{"compound": "CaMgNi4", "space_group": "F-43m", "method": "r2SCAN", "cell volume [Å³]": 335.0, "number of atoms in the cell": 24}